With r2SCAN + spin-orbit coupling, we obtain for holes in Ca2Bi2O7 [Imma] (remark: The undoped crystal's own electrons and holes change the coefficient by 10 μV/K or more up to 10¹⁹ per cm³ at 900 K, and the second set's often at heavier doping and lower temperature too. Those values, of which some even have their sign reversed, hang on the gap, and on giving electrons and holes the same relaxation time. r2SCAN usually makes a gap too narrow. HSE06 gives these bands a gap of 1.93 eV) a maximum S²σ/τ at room temperature of 19 ×10¹⁰ W/(m K² s), a maximum S²σ/τ at 600 K of 27 ×10¹⁰ W/(m K² s) and a maximum S²σ/τ at 900 K of 27 ×10¹⁰ W/(m K² s).

Calculations on zinc-blende InBi with r2SCAN+rVV10 yield a R at λ = 450 nm of 36 %, a R at λ = 550 nm of 37 %, a R at λ = 633 nm of 41 % and a R at λ = 650 nm of 41 %.

Calculations on Li4AlRhO6 [C2] with r2SCAN yield a ρλ along the worst axis of 209 ×10⁻¹⁶ Ω m² and a current spin polarisation P of -100 %.

With r2SCAN, we obtain for a neutral V_Ir center in Ti₂Ir₉Zn [P4/mmm, No. 123] (Ir-rich chemical potential, lattice site 1c, frac. coords. [0.5, 0.5, 0]) a formation energy of 1.82 eV.

With r2SCAN+rVV10, we obtain for Sr4SiAs4 [P42/nmc] a formation enthalpy of -1.21 eV/atom.

Calculations on ScNpTiO6 [P42nm] with HSE06 yield a computed energy gap of 3.03 eV.

With r2SCAN+U, we obtain for Li₃Cu(CO₃)(PO₄) [P2₁/m, No. 11] a crystal density of 3.10 g/cm³ and a ΔE vs. competing phases of 39 meV atom⁻¹.

With r2SCAN, we obtain for Co₂₅Si₉ [P3̄, No. 147] an atomic volume of 10.7 Å^3/atom.

Calculations on Y4Se5S [P-1] with r2SCAN yield a lowest optical-branch frequency at the BZ center (negative for an imaginary mode) of 68.52 cm^-1, a relative permittivity εr (electronic contribution, averaged over directions) of 6.411 and an orientationally averaged refractive index in the long-wavelength limit of 2.532.

With HSE06 + spin-orbit coupling, we obtain for holes in CaYCuTe₃ [P2₁/m, No. 11] a Seebeck coefficient α for a doping density of 1e+18/cm³ at 900 K of 494 μV/K, a Seebeck coefficient α for a doping density of 1e+19/cm³ at 900 K of 428 μV/K, a Seebeck coefficient α for a doping density of 1e+20/cm³ at 900 K of 240 μV/K and a Seebeck coefficient α for a doping density of 1e+21/cm³ at 900 K of 74 μV/K.

Calculations on Sc4AsSe3 [I4/mmm] with r2SCAN yield a shear modulus μ of 51.5 GPa, a modulus of elasticity in tension of 129 GPa, a Poisson's ratio ν of 0.25, a crystal density of 5.00 g/cm³, a bulk modulus under hydrostatic loading of 87.6 GPa and a universal anisotropy factor AU of 0.99.

With r2SCAN+rVV10, we obtain for Ra2NiSb2 [C2/m] a formation enthalpy of -0.78 eV/atom.